DFT results

compound & space group & functional & result \\
\hline
Cr2TiO8 & C2/m, No. 12 & r2SCAN+rVV10 & unit cell volume (22 atoms) 286.7 Å³; volume per atom 13.03 Å³ \\
LiPd2F5 & C2/c, No. 15 & DFT (r2SCAN) & cell volume V (32 atoms) 406.1 Å³ \\